DFT results

## Y2GeO5 (20-1) with a cubic LaAlO3 (110) overlayer
r²SCAN+rVV10 results
ideal work of separation: 1.71 J/m2
shortest interatomic distance across the interface: 1.84 Å
interface dipole Δ: -0.29 eV

## Tl2CdPbBr6 (R3, no. 146)
MS0 results
hole effective mass mh* harmonically averaged over directions: 0.949 m_0